{"compound": "tetragonal YCo2Si2", "space_group": "P4/nmm", "method": "phonons alone in r2SCAN, at 300 K", "electron mean free path λ at 300 K (r2SCAN) [nm]": 2.6}
{"compound": "orthorhombic TaMoBeB", "space_group": "Amm2", "method": "phonons alone in r2SCAN, at 300 K", "electron mean free path λ at 300 K (r2SCAN) [nm]": 20.3}
{"compound": "orthorhombic ZrNb2C3", "space_group": "Immm", "method": "phonons alone in r2SCAN, at 300 K", "electron mean free path λ at 300 K (r2SCAN) [nm]": 4.3}